{"formula": "tetragonal K5Pr4Si4O16F", "sg": "I-4", "xc": "r2SCAN", "root-mean-square displacement of K along one axis at 0 K [angstrom]": 0.054, "root-mean-square displacement of Pr along one axis at 0 K [angstrom]": 0.032, "root-mean-square displacement of Si along one axis at 0 K [angstrom]": 0.041, "root-mean-square displacement of O along one axis at 0 K [angstrom]": 0.059, "root-mean-square displacement of F along one axis at 0 K [angstrom]": 0.068}
{"formula": "La5Pd2O12", "sg": "C2/m", "xc": "r2SCAN", "root-mean-square displacement of La along one axis at 0 K [angstrom]": 0.033, "root-mean-square displacement of Pd along one axis at 0 K [angstrom]": 0.030, "root-mean-square displacement of O along one axis at 0 K [angstrom]": 0.057}
{"formula": "monoclinic Sr3CuPtO6", "sg": "C2/c", "xc": "r2SCAN", "root-mean-square displacement of Sr along one axis at 0 K [angstrom]": 0.039, "root-mean-square displacement of Cu along one axis at 0 K [angstrom]": 0.041, "root-mean-square displacement of Pt along one axis at 0 K [angstrom]": 0.026, "root-mean-square displacement of O along one axis at 0 K [angstrom]": 0.057}
{"formula": "ScTi2N2", "sg": "Immm", "xc": "r2SCAN", "root-mean-square displacement of Sc along one axis at 0 K [angstrom]": 0.041, "root-mean-square displacement of Ti along one axis at 0 K [angstrom]": 0.038, "root-mean-square displacement of N along one axis at 0 K [angstrom]": 0.050}